DFT results

r²SCAN gives orthorhombic AlCu$_{3}$ (space group Pmmm) a density of states at the Fermi level of 0.27 per eV per atom.